* La$_{6}$Zn$_{5}$In [Cmmm]: r2SCAN interband ε2 (3 eV) 8.5, interband ε2 (5 eV) 6.3
* CuAuAl [C2/m]: r2SCAN interband ε2 (3 eV) 9.6, interband ε2 (5 eV) 5.0
* Ti$_{4}$Au$_{2}$CN [P$\bar{3}$m1]: r2SCAN interband ε2 (0.5 eV) 65, interband ε2 (0.75 eV) 65, interband ε2 (1 eV) 57, interband ε2 (1.25 eV) 34, interband ε2 (1.5 eV) 25, interband ε2 (2 eV) 17
* GaAl$_{2}$ [Pnma]: r2SCAN interband ε2 (3 eV) 5.8, interband ε2 (5 eV) 1.1
* NdCoAsO [P4/nmm]: r2SCAN interband ε2 (3 eV) 3.7, interband ε2 (5 eV) 7.5
* FePd3Cu2 [P4/mmm]: r2SCAN interband ε2 (0.5 eV) 28, interband ε2 (0.75 eV) 37, interband ε2 (1 eV) 41, interband ε2 (1.25 eV) 46, interband ε2 (1.5 eV) 39, interband ε2 (2 eV) 22
* Ca$_{2}$Cu$_{2}$Au [C2/m]: r2SCAN interband ε2 (0.5 eV) 64, interband ε2 (0.75 eV) 50, interband ε2 (1 eV) 32, interband ε2 (1.25 eV) 21, interband ε2 (1.5 eV) 15, interband ε2 (2 eV) 12
* YCuIn$_{2}$ [I4/mmm]: r2SCAN interband ε2 (0.5 eV) 47, interband ε2 (0.75 eV) 43, interband ε2 (1 eV) 46, interband ε2 (1.25 eV) 47, interband ε2 (1.5 eV) 33, interband ε2 (2 eV) 25
* Bi$_{4}$InTe$_{7}$ [P$\bar{3}$m1]: r²SCAN+rVV10 interband ε2 (3 eV) 20, interband ε2 (5 eV) 2.6
* Y6Si2TeS3 [C2/m]: r2SCAN interband ε2 (3 eV) 7.3, interband ε2 (5 eV) 6.9
* Nd$_{2}$Bi [I4/mmm]: r²SCAN+rVV10 interband ε2 (3 eV) 11, interband ε2 (5 eV) 11
* Pt$_{2}$ZnIn$_{2}$ [Immm]: r2SCAN interband ε2 (3 eV) 9.9, interband ε2 (5 eV) 9.1
* Ba$_{2}$AuSn$_{3}$ [Fmmm]: r2SCAN interband ε2 (3 eV) 13, interband ε2 (5 eV) 5.9
* Hf$_{4}$PdGa [I422]: r2SCAN interband ε2 (3 eV) 14, interband ε2 (5 eV) 6.9
* Ba$_{2}$IrGa [R3m]: r²SCAN+rVV10 interband ε2 (0.5 eV) 36, interband ε2 (0.75 eV) 24, interband ε2 (1 eV) 19, interband ε2 (1.25 eV) 19, interband ε2 (1.5 eV) 17, interband ε2 (2 eV) 11
* BaAu2In [P63/mmc]: r2SCAN interband ε2 (0.5 eV) 50, interband ε2 (0.75 eV) 32, interband ε2 (1 eV) 17, interband ε2 (1.25 eV) 10, interband ε2 (1.5 eV) 9.3, interband ε2 (2 eV) 8.6
* Y$_{2}$RhAl [P2$_{1}$/m]: r2SCAN interband ε2 (3 eV) 9.7, interband ε2 (5 eV) 5.6
* La$_{2}$Mg$_{4}$IrAu [Amm2]: r2SCAN interband ε2 (0.5 eV) 64, interband ε2 (0.75 eV) 43, interband ε2 (1 eV) 30, interband ε2 (1.25 eV) 25, interband ε2 (1.5 eV) 23, interband ε2 (2 eV) 21
* Ti$_{2}$Co$_{4}$Al$_{3}$ [P$\bar{3}$m1]: r2SCAN interband ε2 (3 eV) 22, interband ε2 (5 eV) 8.5
* YPd$_{9}$Al$_{2}$ [P4/mmm]: r2SCAN interband ε2 (3 eV) 13, interband ε2 (5 eV) 7.1
* NiCu$_{2}$Au [P4/mmm]: r2SCAN interband ε2 (0.5 eV) 46, interband ε2 (0.75 eV) 54, interband ε2 (1 eV) 41, interband ε2 (1.25 eV) 30, interband ε2 (1.5 eV) 24, interband ε2 (2 eV) 17
* LaY2Cu2 [P4/mbm]: r2SCAN interband ε2 (3 eV) 7.8, interband ε2 (5 eV) 6.0
* Ti3Co2Ga [P4/mmm]: r2SCAN interband ε2 (3 eV) 22, interband ε2 (5 eV) 9.6
* La$_{2}$Pt$_{3}$AuSn$_{4}$ [P$\bar{4}$m2]: r2SCAN interband ε2 (0.5 eV) 50, interband ε2 (0.75 eV) 27, interband ε2 (1 eV) 22, interband ε2 (1.25 eV) 18, interband ε2 (1.5 eV) 19, interband ε2 (2 eV) 16